First-principles data

Crystal  Space group  System  Method  Total magnetic moment per atom [μB per atom]
Co3Cu2AgIn2  R3m  -  BEEF-vdW  0.4
ThFe4Sb12  Im-3  -  r2SCAN  0.0
NbCo4Rh  F-43m  -  r2SCAN  1.2
CrZrSe4  P2/m  -  r²SCAN+rVV10  0.4
(110)-oriented EuTiO3Cl surface  C2/m  10.7 Å film  HSE06  1.0
Sc2CoCuSn2  P3m1  -  LDA  0.0
YRh3Cu2  P6/mmm  -  r2SCAN  0.0
LaNi4In6  I-42m  -  r2SCAN  0.0